Computed values

* RbAmPo2 (space group R-3m, no. 166): r2SCAN+rVV10 absolute value of the spin moment μS at the Am site (SOC included) 6.16 μB, absolute value of the spin moment μS at the Po site (SOC included) 0.11 μB